Calculated properties

At the r²SCAN level, GeLaO₅Rh (space group Pbam, No. 55) shows a unit-cell volume of 390.4 Å³, a number of atoms in the cell of 32 and a volume per atom of 12.20 Å³.

At the PBE level, Ge₂Nb₂V (space group P4/mbm, No. 127) shows a unit-cell volume (Z = 2) of 162.0 Å³.

At the SevenNet-l3i5 (machine-learned potential) level, ordered Hf₀.₅Ti₀.₅O₂ (space group P4̄m2, No. 115) shows a unit-cell volume (6 atoms) of 64.03 Å³.

According to PBE+D3(BJ), Bi₂MnTe₄ (space group R3̄m, No. 166) has a unit-cell volume (hexagonal axes, Z = 3) of 639.9 Å³ and a volume per atom of 30.47 Å³.

At the PET-OMat-S (machine-learned potential) level, CoIr₂Ru₃ (space group C2/m, No. 12) shows a unit-cell volume of 162.6 Å³, a number of atoms in the cell of 12 and a volume per atom of 13.55 Å³.

According to SevenNet-l3i5 (machine-learned potential), AsLaO₆Ti (space group P312, No. 149) has a unit-cell volume (9 atoms) of 116.4 Å³.

At the PBEsol level, Nb₂S₆Sr (space group P3̄1m, No. 162) shows a unit-cell volume of 214.5 Å³ and a number of atoms in the cell of 9.

According to HSE12s, LuScCS (space group R3m) has a unit-cell volume (hexagonal axes) of 196.5 Å³ and a number of formula units Z of 3.

At the SevenNet-0 (machine-learned potential) level, Pb₂Se₃Sn (space group P3̄m1, No. 164) shows a unit-cell volume (Z = 1) of 176.0 Å³ and a volume per atom of 29.33 Å³.

At the r²SCAN level, As₃Sc₄Te (space group Cmmm, No. 65) shows a unit-cell volume of 346.7 Å³ and a number of atoms in the cell of 16.

At the GFN1-xTB (tight binding) level, SSeW (space group P3̄m1, No. 164) shows a unit-cell volume (6 atoms) of 107.7 Å³.

According to PBEsol, As₂Ga₃Sb (space group I4̄m2, No. 119) has a unit-cell volume of 295.4 Å³, a number of formula units Z of 2 and a volume per atom of 24.61 Å³.